{"compound": "HoCuO3", "space_group": "No. 62", "method": "r2SCAN+U with independent particles and r2SCAN+U's gap, at long wavelengths", "zero-frequency birefringence at the independent-particle level": 0.925, "static refractive index in the independent-particle approximation": 3.12}